Simulation summary

With Boltzmann equation in the hybrid HSE06, we obtain for tetragonal CdAs2 [I4_122, No. 98] (temperature: 300) a HSE06-BTE ⟨κl⟩ at 300 K of 3.46 W/m·K, a smallest eigenvalue of κ_lat (HSE06, phonon BTE, T = 300 K) of 2.71 W/m·K, a max/min LTC anisotropy at 300 K (DFT-HSE06 + BTE) of 1.83 and a mean relative phonon linewidth at 300 K (BTE, HSE06) of 1.95 %.